formula, symmetry, case, functional, result
KMo3S3, #176, -, HSEsol, D_calc 4.82 g cm⁻³; E_compound − E_competing phases -96 meV/atom
Sc3AlN4, I4/mmm, -1% biaxial strain in the (001) plane, LAK, mh* (harmonic average over directions) 0.368 mₑ
Na3MnScO3F2, #156, -, r2SCAN+U, D_calc 3.51 g cm⁻³; E_compound − E_competing phases 12 meV/atom
cubic ZnS, -, "+1.5% [111] uniaxial strain, lateral dimensions fixed", GGA-PBEsol, energy relative to the unstrained structure 1.250 meV/atom